First-principles data

Q: What does r2SCAN+rVV10 give for Ge2Sn3Te6 [R-3m]?
A: The Fermi-level density of states is 0.46 per eV per atom.

Q: What does DFT-r2SCAN give for CuIn5La6 [Cmmm]?
A: The Fermi-level density of states is 0.86 per eV per atom.